Calculated properties

- cubic CuBr(100) on top of cubic GaAs(100), lattice match 2: HSE06 hybrid DFT (remark: not checked against measurements) barrier height for holes going from CuBr to GaAs 0.23 eV, barrier height for electrons going from GaAs to CuBr 1.07 eV; vs expt.: the interface of GaAs with CuBr: valence band offset = 0.85 eV (GaAs's edge is the higher, photoemission), conduction band offset = 0.74 eV (in size, photoemission)
- monoclinic Pt₃SSe₇V (No. 6), neutral Vac_Se (site 6 of 7), 24-atom host supercell: PBEsol+DMFT largest screened d-shell local moment in the paramagnetic phase 1.207 μ_B, largest unscreened (instantaneous) d-shell local moment 2.122 μ_B
- orthorhombic FeO₈SbSn₂ (No. 65), temperature: 300: Boltzmann equation in PET-OMat, on a structure that the potential relaxed and DFT didn't proportion of lattice thermal conductivity due to interband phonon tunnelling at 300 K (Boltzmann transport, machine-learned interatomic potential) 1.42 %, 4ph share of the total scattering rate of heat-carrying phonons at 300 K (phonon BTE with an ML potential) 4.2 %, phonon MFP at 50% of cumulative κL at 300 K from the Boltzmann transport equation with an MLIP 62.6 nm, phonon thermal conductivity along a at 300 K from the BTE with MLIP force constants 20.33 W/mK, MLIP-based phonon thermal conductivity in the b direction at 300 K from Boltzmann transport theory 19.69 W/mK, MLIP-based BTE lattice thermal conductivity along c at 300 K 29.00 W/mK
- orthorhombic Ag₂O₄Te (No. 70): r2SCAN meta-GGA ε1 at 633 nm 5.5, imaginary part of the dielectric function at 633 nm 2.5
- tetragonal As₂CuLa₂O₂Ti (No. 115): r2SCAN meta-GGA orbital-resolved DOS at EF for O 2p (eV⁻¹ per O atom) 0.012
- hexagonal ordered TaW₀.₅Mo₀.₅P₂ (No. 187): SevenNet-l3i5 (machine-learned potential) minimum optical phonon frequency ω_min at the Γ point (imaginary modes negative) 87.09 cm-1
- rhombohedral AgBiBr₆Na₂ (No. 146), in the unit cell of KNa₂BiBr₆: DD-PBE0 computed energy gap 3.91 eV
- Ta2NbB6 (P6/mmm): r2SCAN meta-GGA Ta-site Vzz 10.2 ×10²¹ V/m², Ta-site field-gradient asymmetry parameter 0.00, size of the Ta NMR quadrupolar coupling CQ 782 MHz, highest nuclear quadrupole resonance frequency of tantalum 167 MHz, Nb-site Vzz 4.17 ×10²¹ V/m², Nb-site field-gradient asymmetry parameter 0.00
- trigonal IKNiO₆ (No. 149): r2SCAN meta-GGA αe 4.28, polaron binding energy E_pol (electron) 204 meV, polaronic electron mass 13 m_0, Fröhlich α (holes) 4.45, h⁺ polaron binding energy 215 meV
- Tb2V2O7 (Fd-3m): r²SCAN+U G-modulus 97 GPa, Young's modulus 254 GPa
- tetragonal S₄Sc₈Sn (No. 87): r2SCAN meta-GGA ħω_p 1.94 eV, square root of the mean-square Fermi velocity 2.64 ×10⁵ m/s, ρλ 41.3 ×10⁻¹⁶ Ω m², ħω_p,min 1.49 eV, ħω_p (max) 2.62 eV, best-axis ρλ 23.7 ×10⁻¹⁶ Ω m²
- CdSnSiO5 (C2/c), neutral Si vacancy, 48-atom cell: r2SCAN meta-GGA total magnetic moment per cell 2 μ_B, maximum atom-resolved spin moment 0.385 μ_B
- monoclinic AgAsS₂ (No. 15): r2SCAN meta-GGA conduction-band density-of-states effective mass 2.6 m_0, conduction-band effective DOS at 300 K 1.1e+20 cm^-3, energy distance from the lowest conduction band to the next 0.00 eV, hole eff. mass 1.2 m_0, DOS effective mass m*_DOS (holes) 2.1 m_0, 300 K effective density of valence-band states NV 7.5e+19 cm^-3
- monoclinic Na₅S₅U (No. 12): r²SCAN shifted to the HSE06 gap refractive index at 589 nm in a direction 6° from the a axis 2.17, refractive index at 589 nm for light polarized nearly perpendicular to the ab plane 2.20, n (λ = 589 nm, E at 3° to b) 2.21
- diamond-cubic Ge (Fd-3m), C on Ge's site next to In on Ge's site: HSE06 hybrid DFT total magnetic moment in charge state -1 0 μ_B
- cubic AsBr₃Ca₃ (No. 221), p-type carriers: HSE06 + spin-orbit coupling peak τ-scaled power factor σS²/τ at 600 K under the constraint abs(S) ≥ 100 μV K⁻¹ 15 ×10¹⁰ W/(m K² s)
- cubic Au₄InPd₇ (No. 215): HSE06 hybrid DFT volume 19.6 Å^3/atom
- cubic Ru₇Sb₆Ti₄ (No. 229), Mössbauer hyperfine parameters of 99Ru: r2SCAN meta-GGA average isomer shift relative to Ru metal -0.53 mm/s
- monoclinic F₁₀K₄Pu (No. 12): r²SCAN+U magnitude of ms(Pu) with SOC 2.63 μ_B
- orthorhombic BiMg₁₄Si (No. 38): r2SCAN meta-GGA unscreened intraband plasma energy 5.33 eV, unscreened plasma energy (minimum over polarisation directions) 5.07 eV, lowest volume plasmon energy Ep 11.66 eV, Q_LSP (−ε′/ε″) at 633 nm 1.8, fraction of incident sunlight absorbed by an opaque specimen 15 %, visible light transmittance of a 10 nm film 19 %
- rhombohedral AgBr₆Ca₂Tl (No. 146): r²SCAN+rVV10 energy separation between the two highest valence bands 0.08 eV
- α-B₃LaO₆, Oᵢ: DD-RSH-CAM (remark: further charges may be stable) (0/2−) thermodynamic transition level above the valence band edge 3.73 eV, (0/2−) thermodynamic transition level below the conduction band edge 5.91 eV
- orthorhombic Mg₂MnPd₆ (No. 62): r2SCAN meta-GGA max. atomic moment 4.15 μ_B, magnetization 0.00 T, absolute spin polarisation at the Fermi level 0.00 %, energy by which FM order is favored over the best competing order -19 meV per magnetic atom
- orthorhombic Ag₃Ca₃In₈ (No. 71): r2SCAN meta-GGA unscreened intraband plasma energy 4.12 eV, unscreened plasma energy (minimum over polarisation directions) 3.55 eV, lowest volume plasmon energy Ep 10.81 eV, Q_LSP (−ε′/ε″) at 633 nm 0.20, fraction of incident sunlight absorbed by an opaque specimen 35 %, visible light transmittance of a 10 nm film 17 %
- tetragonal GeYZn₂ (No. 123): HSE06 hybrid DFT elastic stiffness constant C13 35.21 GPa, elastic stiffness constant C33 110.8 GPa, elastic stiffness constant C44 53.51 GPa, Voigt-Reuss-Hill Poisson ratio ν_VRH 0.209, aggregate compressional wave velocity VP 4.711 km/s, transverse elastic wave velocity in the polycrystal 2.857 km/s
- rock-salt CoO, start: r²SCAN: spin-polarised G₀W₀@r²SCAN (with PBEsol+U's spin-orbit coupling added) r2SCAN+G0W0 band gap with SOC 2.16 eV, conduction band edge spin splitting (r2SCAN+G0W0 with SOC) 0.00 eV, spin-orbit-corrected offset of the lowest empty d level above EC in single-shot GW starting from r2SCAN 0.00 eV
- orthorhombic Ga₂GeMgN₄ (No. 38): DFT (PBEsol) (remark: doubtful: it relaxed to a cell whose proportions differ from the given one's by over 8%) volume 11.7 Å^3/atom
- tetragonal Co₂Ge₂La (No. 129): r2SCAN meta-GGA largest sphere-integrated spin magnetisation 1.53 μ_B
- P4/mmm TiAl(001) on Fm-3m YSb(100): r²SCAN+rVV10 work of separation 2.34 J m⁻², shortest nearest-neighbour distance across the interface 2.78 Å, contact potential difference 0.61 eV
- tetragonal ordered CdTe₀.₂S₀.₈ (No. 119), Te_Cd, Wyck. 2a, frac. coords. 0 0 0: r²SCAN+rVV10 with HSE06 band edges (remark: further charges may be stable) emission linewidth at 300 K for electron capture by the +1 charge state 0.39 eV
- trigonal La₂O₂Se (No. 164), Oᵢ: HSE06 hybrid DFT (0/2−) thermodynamic transition level above the valence band edge 0.88 eV, (0/2−) thermodynamic transition level below the conduction band edge 2.50 eV
- NaHf2VF11 (C2/m): r²SCAN+U formation enthalpy -3.76 eV/atom